Formula & Space group & Method & Basal-plane hole effective mass [m_0] & mh* along c [m_0] \\
\hline
CdSe₂Zn & P3m1 & r²SCAN+rVV10 & 0.82 & 1.7 \\